Calculations on substitutional zirconium on the lanthanum site in H1 La1 Po1 in P-6m2 with r2SCAN with HSE06 band edges yield a number of unpaired electrons in the +1 charge state of 0.00 and a number of unpaired electrons in the 0 charge state of 1.
Calculations on a vacancy on the zinc sublattice in stannite CuZn2GaSe4 with r2SCAN with HSE06 band edges (remark: further charges may be stable) yield a number of unpaired electrons in the -1 charge state of 1 and a number of unpaired electrons in the -2 charge state of 0.00.
With r2SCAN+rVV10 with HSE06 band edges, we obtain for substitutional chlorine on the oxygen site in alpha-platinum dioxide in P63mc (on the 2b lattice site, (x, y, z) = (1/3, 2/3, 0.39)) (remark: further charges may be stable) a number of unpaired electrons in the +1 charge state of 0.00 and a number of unpaired electrons in the 0 charge state of 1.
Calculations on sulfur on the germanium site in delta-germanium disulfide with r2SCAN+rVV10 with HSE06 band edges yield a number of unpaired electrons in the +2 charge state of 0.00, a number of unpaired electrons in the +1 charge state of 1, a number of unpaired electrons in the 0 charge state of 0.00, a number of unpaired electrons in the -1 charge state of 1 and a number of unpaired electrons in the -2 charge state of 0.00.
With r2SCAN with HSE06 band edges, we obtain for substitutional lithium on the strontium site in H3 N1 O6 Sr2 in P-62m (remark: further charges may be stable) a number of unpaired electrons in the 0 charge state of 1 and a number of unpaired electrons in the -1 charge state of 0.00.
With r2SCAN with HSE06 band edges, we obtain for C on O's site in Pr2(HPO3)3·H2O in P21/c (site 4e at 0.34 0.12 0.8) a number of unpaired electrons in the +4 charge state of 0.00, a number of unpaired electrons in the +2 charge state of 0.00, a number of unpaired electrons in the +1 charge state of 1, a number of unpaired electrons in the 0 charge state of 0.00 and a number of unpaired electrons in the -2 charge state of 0.00.
With r2SCAN with HSE06 band edges, we obtain for substitutional nitrogen on the oxygen site in Ag1 Mo1 O6 P1 in P21/c (on the 4e position, fractional coordinates 0.04, 0.16, 0.76) a number of unpaired electrons in the 0 charge state of 1 and a number of unpaired electrons in the -1 charge state of 0.00.
Calculations on substitutional nitrogen on the oxygen site in tricadmium silicate in P4/nmm (site multiplicity 8, Wyckoff letter i, coordinates 0.25, 0.56, 0.3) with r2SCAN with HSE06 band edges yield a number of unpaired electrons in the +1 charge state of 2, a number of unpaired electrons in the 0 charge state of 1 and a number of unpaired electrons in the -1 charge state of 0.00.
With r2SCAN+rVV10 with HSE06 band edges, we obtain for substitutional manganese on the barium site in Ba3 P2 Se8 in P21/c (on the 4e position, fractional coordinates 0.42, 0.52, 0.33) a number of unpaired electrons in the +1 charge state of 4, a number of unpaired electrons in the 0 charge state of 5 and a number of unpaired electrons in the -1 charge state of 4.
With r2SCAN+rVV10 with HSE06 band edges, we obtain for silver on the magnesium site in Ag2 Mg1 Si1 Te4 in I-42m a number of unpaired electrons in the 0 charge state of 1 and a number of unpaired electrons in the -1 charge state of 0.00.
Calculations on substitutional aluminum on the silicon site in barium metasilicate in P212121 with r2SCAN with HSE06 band edges yield a number of unpaired electrons in the +1 charge state of 0.00, a number of unpaired electrons in the 0 charge state of 1 and a number of unpaired electrons in the -1 charge state of 0.00.
With r2SCAN with HSE06 band edges, we obtain for Al on Ti's site in Ag2Ti4O9 in C2/m (site 4i at 0.3 0 0.61) (remark: further charges may be stable) a number of unpaired electrons in the 0 charge state of 1 and a number of unpaired electrons in the -1 charge state of 0.00.
Calculations on substitutional nickel on the magnesium site in low clinoenstatite magnesium metasilicate (on the 4e position, fractional coordinates 0.25, 0.65, 0.47) with r2SCAN with HSE06 band edges (remark: further charges may be stable) yield a number of unpaired electrons in the +2 charge state of 0.00, a number of unpaired electrons in the +1 charge state of 1, a number of unpaired electrons in the 0 charge state of 2 and a number of unpaired electrons in the -2 charge state of 0.00.
Calculations on Zr on Sc's site in Sc2CF2 in P-3m1 with r2SCAN+rVV10 with HSE06 band edges yield a number of unpaired electrons in the +1 charge state of 0.00 and a number of unpaired electrons in the 0 charge state of 1.
With r2SCAN+rVV10 with HSE06 band edges, we obtain for F on O's site in MoO3-II in P21/m (site 2e at 0.6 0.25 0.18) (remark: further charges may be stable) a number of unpaired electrons in the +1 charge state of 0.00 and a number of unpaired electrons in the 0 charge state of 1.
With r2SCAN with HSE06 band edges, we obtain for Zr on La's site in La3BeAlS7 in P63 a number of unpaired electrons in the +1 charge state of 0.00, a number of unpaired electrons in the 0 charge state of 1 and a number of unpaired electrons in the -1 charge state of 2.
Calculations on interstitial Ti in Ca3Ti2O7 in Cmc21 with r2SCAN with HSE06 band edges (remark: further charges may be stable) yield a number of unpaired electrons in the +4 charge state of 0.00 and a number of unpaired electrons in the +3 charge state of 1.
With r2SCAN with HSE06 band edges, we obtain for Sn vacancy in rutile SnO2 in P42/mnm a number of unpaired electrons in the +4 charge state of 0.00, a number of unpaired electrons in the +2 charge state of 0.00, a number of unpaired electrons in the +1 charge state of 1, a number of unpaired electrons in the 0 charge state of 0.00, a number of unpaired electrons in the -2 charge state of 2 and a number of unpaired electrons in the -3 charge state of 1.
With r2SCAN+rVV10 with HSE06 band edges, we obtain for interstitial Sn in α-SnSe in Pnma a number of unpaired electrons in the +2 charge state of 0.00, a number of unpaired electrons in the +1 charge state of 1 and a number of unpaired electrons in the 0 charge state of 0.00.
Calculations on substitutional nitrogen on the selenium site in Cd1 Se5 Zn4 in R3m (on the 3a site, fractional coordinates 0, 0, 0.64) with r2SCAN with HSE06 band edges (remark: further charges may be stable) yield a number of unpaired electrons in the 0 charge state of 1 and a number of unpaired electrons in the -1 charge state of 0.00.
Calculations on substitutional antimony on the tungsten site in tungsten trioxide in P-421m with r2SCAN with HSE06 band edges (remark: The perfect crystal gains by a distortion that a defect or a carrier set off in another calculation, so it is probably unstable at 0 K, and these numbers are for the undistorted form) yield a number of unpaired electrons in the +2 charge state of 1, a number of unpaired electrons in the +1 charge state of 0.00, a number of unpaired electrons in the 0 charge state of 1 and a number of unpaired electrons in the -1 charge state of 0.00.
With r2SCAN with HSE06 band edges, we obtain for Na vacancy in NaTa3O8 in Ibam a number of unpaired electrons in the +2 charge state of 1, a number of unpaired electrons in the +1 charge state of 0.00 and a number of unpaired electrons in the -1 charge state of 0.00.
With r2SCAN with HSE06 band edges, we obtain for a copper interstitial in tetragonal potassium bifluoride a number of unpaired electrons in the +2 charge state of 1, a number of unpaired electrons in the +1 charge state of 0.00, a number of unpaired electrons in the 0 charge state of 1 and a number of unpaired electrons in the -1 charge state of 0.00.
With r2SCAN+rVV10 with HSE06 band edges, we obtain for substitutional nitrogen on the antimony site in K1 Sb1 in P21/c (on the 4e position, fractional coordinates 0.32, 0.6, 0.29) a number of unpaired electrons in the +1 charge state of 1, a number of unpaired electrons in the 0 charge state of 0.00 and a number of unpaired electrons in the -1 charge state of 1.